DFT results

ZnGa<sub>2</sub>Se<sub>2</sub>Te<sub>2</sub> (space group P1, triclinic) by r2SCAN -> hole mass (harmonic mean over directions) 0.296 m_e, highest zone-centre vibration of the computed cell 236.9 cm⁻¹
In2Ga2Te3Se3 (space group Cm) by r2SCAN -> hole mass (harmonic mean over directions) 0.452 m_e
InPS<sub>2</sub>Se<sub>2</sub> (space group C2, monoclinic) by r2SCAN -> hole mass (harmonic mean over directions) 0.751 m_e
BaSrMgSi2O7 (space group P21) by mBJ (remark: doubtful) -> hole mass (harmonic mean over directions) 6.055 m_e